Calculated properties

r2SCAN+rVV10 run on DyTe2Tl [R-3m, rhombohedral] finished: electron mass (in the ab plane) = 0.39 m_e, electron mass (along c) = 5.0 m_e
r2SCAN+rVV10 run on Fr5O6Pu [C2/m, monoclinic] finished: electron mass (along b) = 13 m_e, electron mass (at 12° from [101]) = 16 m_e, electron mass (at 15° from [10−1]) = 31 m_e
r2SCAN+rVV10 run on Au2InAlTe4 [I-4] finished: electron mass (in the ab plane) = 0.041 m_e, electron mass (along c) = 0.036 m_e
DFT-r2SCAN run on AgCa2F8La [I4/mmm, tetragonal] finished: electron mass (in the ab plane) = 0.62 m_e, electron mass (along c) = 0.68 m_e
r2SCAN+rVV10 run on Al2Br6CdCl2 [P-3, trigonal] finished: electron mass (in the ab plane) = 0.53 m_e, electron mass (along c) = 0.57 m_e
r2SCAN+rVV10 run on Ag2ScAlSe4 [Pmn21] finished: electron mass (along a) = 1.2 m_e, electron mass (along c) = 1.5 m_e, electron mass (along b) = 4.2 m_e
r2SCAN+rVV10 run on C7H7FN2S [P21/c, monoclinic] finished: electron mass (along b) = 2.5 m_e, electron mass (along c) = 4.0 m_e, electron mass (normal to the bc plane) = 29 m_e
r2SCAN+rVV10 run on AgN2Br [Amm2] finished: electron mass (along b) = 0.27 m_e, electron mass (along c) = 0.30 m_e, electron mass (along a) = 5.1 m_e
r2SCAN+rVV10 run on C9H8BrNO2 [P-1, triclinic] finished: electron mass (along [10−1]) = 3.3 m_e, electron mass (along b) = 6.2 m_e
r2SCAN+rVV10 run on Bi2InRb3S6 [C2/m, monoclinic] finished: electron mass (along a) = 0.23 m_e, electron mass (along b) = 0.24 m_e, electron mass (normal to the ab plane) = 5.2 m_e
r2SCAN+rVV10 run on BeKLuSe3 [Cmcm, orthorhombic] finished: electron mass (along a) = 0.26 m_e, electron mass (along b) = 0.93 m_e, electron mass (along c) = 1.0 m_e
r2SCAN+rVV10 run on In2Li2STe3 [C2, monoclinic] finished: electron mass (at 8° from [10−1]) = 0.23 m_e, electron mass (along b) = 0.28 m_e, electron mass (at 27° from the normal to the ab plane) = 0.35 m_e
r2SCAN+rVV10 run on BrClP2Sr4 [P2/m, monoclinic] finished: electron mass (at 8° from the normal to the ab plane) = 0.46 m_e, electron mass (across that direction) = 0.47 m_e
DFT-r2SCAN run on Cu2O4Tl3 [C2/c, monoclinic] finished: electron mass (at 23° from c) = 1.0 m_e, electron mass (at 23° from the normal to the bc plane) = 1.8 m_e, electron mass (along b) = 5.0 m_e
r2SCAN+U run on CoF8La2 [C2/m, monoclinic] finished: electron mass (at 23° from [10−1]) = 20 m_e, electron mass (at 18° from [101]) = 28 m_e, electron mass (along b) = 40 m_e